C49 zirconium disilicide
functional: r²SCAN
elastic constant (C11): 249 GPa
elastic constant (C12): 77.2 GPa
elastic constant (C13): 87.0 GPa
elastic constant (C22): 187 GPa
elastic constant (C23): 67.6 GPa
elastic constant (C33): 297 GPa

cubic MnCuAuZn (F-43m)
functional: r²SCAN
nearest neighbours (Cu–Au): 2.65 Å
nearest neighbours (Mn–Cu): 2.65 Å
nearest neighbours (Mn–Zn): 2.65 Å